Computed values

Ti$_4$P$_3$ (I$\bar{4}$3d, No. 220), (110)-oriented surface, terminated by half a layer of P over TiP
functional: r²SCAN
electron work function: 4.17 eV

Ti3AlO (Cmcm), (130) surface, ending in Al over 3 Ti
functional: r²SCAN
electron work function: 3.91 eV

full-Heusler YPd$_2$Sb, (110)-oriented surface, terminated by YPd$_2$Sb over YPd$_2$Sb
functional: r²SCAN
electron work function: 3.46 eV

V$_5$Ga$_2$C$_3$ (R$\bar{3}$m, No. 166), (01$\bar{1}$2)-oriented surface
functional: r²SCAN
electron work function: 4.27 eV

Y$_2$ZnAs$_4$ (P$\bar{4}$m2, No. 115), (111)-oriented surface
functional: GGA-PBEsol
electron work function: 4.14 eV

orthorhombic NiGe (Pnma), (210) surface, no spin
functional: r²SCAN
electron work function: 4.97 eV

Zr4RuPd (I422), (310) surface
functional: r²SCAN
electron work function: 3.66 eV

cubic Laves phase LaAl2 (Fd-3m), (111) surface, ending in La over 3 Al
functional: r²SCAN
electron work function: 1.65 eV

V$_2$W (Cmme, No. 67), (113)-oriented surface
functional: r²SCAN
electron work function: 4.84 eV

Sc$_4$FeGa$_3$ (P4/mmm, No. 123), (110)-oriented surface, d$_{slab}$ = 9.1 Å
functional: HSE
remark: doubtful
electron work function: 3.80 eV

WRu$_4$Al$_3$ (I4/mmm, No. 139), (100)-oriented surface, d$_{slab}$ = 6.4 Å
functional: GGA-PBEsol
electron work function: 4.94 eV

La$_3$Cu$_4$Sn$_4$ (Immm, No. 71), (011)-oriented surface
functional: r²SCAN
electron work function: 3.61 eV